Calculations on ScInN2 (space group No. 123) (at 12 GPa) with PET-OMat-S (machine-learned potential) yield a mean atomic volume of 11.6 Å3/atom.